DFT results

We ran DFT-r2SCAN on MgBa6F14 (R-3) and found that its density ρ is 4.78 g/cm3, its ΔE vs. competing phases is 83 meV atom⁻¹ and its E_coh per atom is 5.30 eV atom⁻¹. We ran DFT-r2SCAN on CuSrSi2 (P21/m) and found that its smallest silicon–silicon separation d_min is 2.39 Å, its shortest Cu–Si distance is 2.44 Å and its shortest Sr–Cu distance is 3.15 Å. When LuLiK2Cl6 (Fm-3m) is calculated with r2SCAN+rVV10, the energy separation ΔE to the next valence band is 0.00 eV. When UHSeBr (R3m) is calculated with DFT-HSE06, the calculated energy band gap is 2.02 eV. When CrPdSbO6 (P42nm) (temperature: 600 K) is calculated with r2SCAN+U, the median free path ℓ of the phonons that carry heat is 32 nm, the median group velocity of heat-carrying phonons is 4.0 km s⁻¹ and the median phonon scattering time for heat-carrying modes is 7.6 ps. When the cadmium telluride/Mg0.9375Hg0.0625Te heterojunction, pseudomorphic on CdTe(001) is calculated with HSE06 with spin–orbit coupling, the CBO (Mg0.9375Hg0.0625Te − CdTe) is 0.862 eV, the VBO (CdTe − Mg0.9375Hg0.0625Te) is 0.553 eV, the calculated energy gap of CdTe is 1.266 eV and the calculated energy gap of Mg0.9375Hg0.0625Te is 2.682 eV. We ran dielectric-dependent PBE0 on a-Ga0.6Ti0.4O1.03N0.44 deposited on gallium nitride (remark: a learned potential made the glass) and found that its calculated insulator bandgap Eg is 3.923 eV. When Hf2Mg3Sc2 (Cmmm) is calculated with DFT-r2SCAN, the average volume per atom is 23.4 A^3/atom.